DFT results

formula & space group & theory & result \\
\hline
AlAu₃Sc₄ & R-3m & r2SCAN & ⟨V_Bader⟩(Sc) 11.3 Å^3; ⟨V_Bader⟩(Au) 29.7 Å^3; ⟨V_Bader⟩(Al) 21.1 Å^3 \\
O₁₂RbSe₂V₃ & P6₃ & r2SCAN & ⟨V_Bader⟩(Rb) 27.6 Å^3; ⟨V_Bader⟩(V) 6.5 Å^3; ⟨V_Bader⟩(Se) 15.7 Å^3; ⟨V_Bader⟩(O) 14.3 Å^3 \\
apatite-type Ba₁₀O₂₄P₆S & - & r2SCAN & ⟨V_Bader⟩(Ba) 24.7 Å^3; ⟨V_Bader⟩(P) 2.8 Å^3; ⟨V_Bader⟩(O) 16.5 Å^3; ⟨V_Bader⟩(S) 34.2 Å^3 \\
C₂HfSb₂Ti₃ & P3m1 & r2SCAN & ⟨V_Bader⟩(Hf) 13.2 Å^3; ⟨V_Bader⟩(Ti) 9.8 Å^3; ⟨V_Bader⟩(C) 14.4 Å^3; ⟨V_Bader⟩(Sb) 26.5 Å^3 \\